Calculated properties

[r²SCAN] ZnNi₈Zr₃ in R3m, #160: optical absorption per unit volume of a small spherical particle in water between 400 and 700 nm = 14 μm²/μm³, optical absorption per unit volume of a small spherical particle in water between 700 and 1350 nm = 3.2 μm²/μm³
[rMS-RPBEl] Zr₃Lu in Pmm2, #25 (remark: doubtful: the average over energy may be far from the value at the Fermi level itself, and can even change the other way): density of states within about 0.2 eV of the Fermi energy = 0.871 states/eV per atom, mean Fermi speed = 2.605 10⁵ m/s
[r²SCAN] CoScC₂ in P4/nmm, #129: electron-phonon interaction constant λ_el-ph = 0.10, Σλ_ν/λ for the three lowest phonon branches (ν = 1–3) = 17 %, superconducting transition temperature = 0.00 K, superconducting Tc from anisotropic theory = 0.00 K, electronic heat capacity coefficient renormalised by electron-phonon coupling = 1.2 mJ/(K² mol of formula units), DOS at E_F summed over both spin channels = 0.11 per eV per atom
[r²SCAN] melt-quenched amorphous Nb₂O₅, Naᵢ, site-averaged, E_F at the VBM, referenced to bcc Na (remark: the same calculation in HSE06 failed its lab check; a learned potential made the glass): formation energy in charge state +1 = -4.85 eV, formation energy in charge state 0 = -1.75 eV